Calculated properties

[r2SCAN] Zr₄AgAuN₂ [Amm2]: (ρλ)_max (worst transport axis) = 40.7 ×10⁻¹⁶ Ω m²
[r2SCAN] Rh₅Cu₂SiB₂ [P4/mbm]: (ρλ)_max (worst transport axis) = 29.8 ×10⁻¹⁶ Ω m²
[r2SCAN] SrRu₄Ge₆ [I4̄2m]: (ρλ)_max (worst transport axis) = 113 ×10⁻¹⁶ Ω m²
[r2SCAN] FeNi₁₄Zn [Amm2]: (ρλ)_max (worst transport axis) = 11.8 ×10⁻¹⁶ Ω m², degree of spin polarization of the current = 71 %
[r2SCAN] ZnGa₅ [P4/mmm]: (ρλ)_max (worst transport axis) = 7.96 ×10⁻¹⁶ Ω m²
[r2SCAN] Hf₂TaAg [P4/mmm]: (ρλ)_max (worst transport axis) = 34.0 ×10⁻¹⁶ Ω m²
[r2SCAN] TiV2Mo2 [Cmcm]: (ρλ)_max (worst transport axis) = 12.6 ×10⁻¹⁶ Ω m², degree of spin polarization of the current = 3 %
[r2SCAN] Ba2PdPt2 [Immm]: (ρλ)_max (worst transport axis) = 87.8 ×10⁻¹⁶ Ω m²
[r2SCAN] Sr₃Pd₂ [P4/mbm]: (ρλ)_max (worst transport axis) = 79.8 ×10⁻¹⁶ Ω m²
[r2SCAN] Sc₂Cr₃Si₄ [P2₁/c]: (ρλ)_max (worst transport axis) = 80.6 ×10⁻¹⁶ Ω m², degree of spin polarization of the current = -67 %
[r2SCAN+rVV10] PuSb [P4/mmm]: (ρλ)_max (worst transport axis) = 35.7 ×10⁻¹⁶ Ω m²
[r2SCAN] Sc2Rh5Sn [Pbam]: (ρλ)_max (worst transport axis) = 19.2 ×10⁻¹⁶ Ω m²